1. Sr8P5I (I-4): r2SCAN+rVV10 density ρ 3.99 g/cc, decomposition energy (negative if stable) -9 meV atom⁻¹, atomisation energy per atom 3.88 eV per atom
2. CaSi(BO3)2 (R-3): DFT (r2SCAN) density ρ 3.27 g/cc, decomposition energy (negative if stable) 68 meV atom⁻¹, atomisation energy per atom 6.52 eV per atom